Within r2SCAN, BaCa11 (space group P6/mmm) is found to have a relative change in magnetic moment per unit volumetric strain, (dM/M)/(dV/V) of 0.61 and a bulk modulus under hydrostatic loading of 15.9 GPa.

Fe3RhPd2 (space group Cmmm) was studied in r2SCAN, where its relative change in magnetic moment per unit volumetric strain, (dM/M)/(dV/V) equals 0.35 and its bulk modulus under hydrostatic loading equals 186 GPa.

La2Mo2O7 (space group #58) was studied in r2SCAN+U, where its relative change in magnetic moment per unit volumetric strain, (dM/M)/(dV/V) equals 2.77 and its bulk modulus under hydrostatic loading equals 128 GPa.

ordered Sr0.75Ca0.25FeO3 (space group #38) was studied in r2SCAN+U, where its relative change in magnetic moment per unit volumetric strain, (dM/M)/(dV/V) equals 0.25.